Calculated properties

With DFT (r2SCAN), we obtain for orthorhombic AlCuF5 (space group Pmmm) a cell volume of 79.59 Å³, a number of atoms in the cell of 7 and a volume per atom of 11.37 Å³.

Calculations on triclinic Be2AsP7 (space group P1) with DFT (PBEsol) yield a cell volume of 170.7 Å³ and a number of atoms in the cell of 10.

With AM05, we obtain for tetragonal Pb2SSe (space group I41/amd) a cell volume of 435.5 Å³ and a number of formula units Z of 4.

Calculations on orthorhombic Cd2Fr2BrCl5 (space group Amm2) with hybrid DFT (HSE06) yield a cell volume (20 atoms) of 673.6 Å³ and a volume per atom of 33.68 Å³.

With DFT (r2SCAN), we obtain for rhombohedral AgCu2Ti3S8 (space group R-3m) a cell volume (hexagonal axes) of 769.3 Å³ and a number of formula units Z of 3.

With DFT (r2SCAN), we obtain for tetragonal SnPd2SrP (space group I4mm) a cell volume of 206.1 Å³ and a number of atoms in the cell of 10.

With AM05, we obtain for monoclinic MgAs2 (space group P21/m) a cell volume of 119.5 Å³ and a number of atoms in the cell of 6.

Calculations on tetragonal In4Au11Eu5 (space group I4/m) with DFT (PBE) yield a cell volume (40 atoms) of 926.0 Å³ and a volume per atom of 23.15 Å³.

Calculations on rhombohedral PuCeO4 (space group R-3m) with DFT (r2SCAN) yield a cell volume (hexagonal axes, 18 atoms) of 238.5 Å³.

Calculations on Rh7Al (space group Fm-3m) with GFN1-xTB (tight binding) yield a cell volume (32 atoms) of 432.7 Å³.

Calculations on hexagonal WTaC2 (space group P-6m2) with SevenNet-l3i5 (machine-learned potential) yield a cell volume of 87.98 Å³, a number of atoms in the cell of 8 and a volume per atom of 11.00 Å³.

Calculations on monoclinic Cu2Li3O4 (space group C2/m) with DFT (r2SCAN) yield a cell volume (18 atoms) of 174.1 Å³ and a volume per atom of 9.670 Å³.

Calculations on hexagonal Ti4Ge2N3 (space group P63/mmc) with DFT (r2SCAN) yield a cell volume (Z = 2) of 214.6 Å³.

With PBE+D3, we obtain for La2Si3O9 (space group P63/m) a cell volume of 414.9 Å³ and a number of atoms in the cell of 28.

With DFT (r2SCAN), we obtain for W3Mn3C (space group Fd-3m) a cell volume of 1429 Å³ and a number of atoms in the cell of 112.

Calculations on tetragonal ZrHfS4 (space group P-4m2) with DFT (r2SCAN) yield a cell volume of 123.8 Å³ and a number of formula units Z of 1.